First-principles data

r2SCAN+rVV10 with HSE06 band edges gives hexagonal AlN (11-20) on top of trigonal La2O3 (01-11) a valence band discontinuity ΔE_v (positive if higher in AlN) of 1.06 eV and a conduction band discontinuity ΔE_c (positive if higher in AlN) of 1.43 eV.